compound, space group, system, functional, result
TiAt2, P-3m1, -, r²SCAN+rVV10, basal-plane hole effective mass 2.9 m_e; hole effective mass along the c axis 8.2 m_e
orthorhombic SrAg2SnSe4, "I222, orthorhombic", -, r²SCAN+rVV10, average Bader charge of Ag 0.29 e; average Bader charge of Sr 1.57 e; average Bader charge of Sn 1.27 e; average Bader charge of Se -0.86 e
rhombohedral YBiTe3, "R3m, rhombohedral", -, r²SCAN+rVV10, electric field gradient (EFG) Vzz at yttrium nuclei 0.45 ×10²¹ V/m²; EFG asymmetry parameter η at the Y site 0.00; electric field gradient (EFG) Vzz at bismuth nuclei 2.01 ×10²¹ V/m²; EFG asymmetry parameter η at the Bi site 0.00; Bi quadrupolar coupling constant CQ (absolute value) 20.5 MHz; highest NQR transition frequency for Bi 3.42 MHz
tetragonal Ca3LaSe4, "I4/mmm, tetragonal", -, r²SCAN+rVV10, heat of formation -2.27 eV per atom
Sc2BO, P-3m1, -, r²SCAN, magnetization M 0.00 μB/atom
V2O(PO4), I41/amd, "(101) surface, ending in half a plane of V over O", r²SCAN, work function 3.34 eV
cubic Ag3(SO4)Cl, "P-43m, cubic", -, r²SCAN, energy above hull (E_hull) 34 meV per atom; cohesive energy Ec 3.57 eV per atom; crystallographic density Dx 5.40 g cm⁻³
K3NaRu2O8, C2/c, -, r²SCAN, conduction-band density-of-states effective mass 16 m_e; conduction-band effective DOS at 300 K 1.6e+21 cm⁻³; gap to the next-higher conduction band in the same spin channel 0.00 eV; hole effective mass 15 m_e; hole DOS effective mass 12 m_e; effective DOS Nv (T = 300 K) 1.1e+21 cm⁻³